Computed values

manganese fluorotitanate [Fm-3m, no. 225], -2% axial strain in the [111] direction / PBEsol+DMFT / largest long-lived d-shell local moment in the paramagnetic state 4.905 μ_B / largest instantaneous d-shell magnetic moment 4.914 μ_B